Computed values

Task: estimate the r2SCAN meta-GGA result for Al2Sn2S5 in #33 (remark: without LO-TO splitting).
Answer: ω_max(Γ) 479 cm-1

Q: What does HISS give for CdSn2I6 in #12 (+1% [100] uniaxial strain, lateral dimensions fixed)?
A: The calculated energy gap is 2.5 eV.